Within r2SCAN with HSE06 band edges, the Mg(Al) defect in YAlO3 (space group No. 62) (remark: further charges may be stable) is found to have a N_unpaired (q = 0) of 1 and a N_unpaired (q = -1) of 0.00. The C(O) defect in ilmenite-type CuVO3 (space group No. 148) was studied in r2SCAN with HSE06 band edges, where its N_unpaired (q = -1) equals 1 and its N_unpaired (q = -2) equals 0.00. Within r2SCAN with HSE06 band edges, O vacancy in BiB3O6 (space group Pca21) (site 4a at 0.21 0.31 0.54) is found to have a N_unpaired (q = +2) of 0.00, a N_unpaired (q = 0) of 0.00, a N_unpaired (q = -1) of 1 and a N_unpaired (q = -2) of 0.00. Within r2SCAN with HSE06 band edges, Se vacancy in Ag2MgSiSe3S (space group Cm) (site 2a at 0.66 0 0.25) is found to have a N_unpaired (q = +2) of 0.00, a N_unpaired (q = 0) of 0.00 and a N_unpaired (q = -1) of 1. The Ge(P) defect in orthorhombic SiP2 (space group No. 55) (Wyckoff site 4h, x = 0.11, y = 0.61, z = 0.5) was studied in r2SCAN+rVV10 with HSE06 band edges (remark: further charges may be stable), where its N_unpaired (q = 0) equals 1 and its N_unpaired (q = -1) equals 0.00.